With DFT-r2SCAN, we obtain for ZnHf4In5 [P4/mmm] a unit cell volume of 210.6 Å³, a number of formula units Z of 1 and a volume per atom of 21.06 Å³.
Calculations on AuRh$_{4}$Sn$_{3}$ [P4/mmm] with DFT-r2SCAN yield a volume of the conventional unit cell of 132.1 Å³ and a number of formula units Z of 1.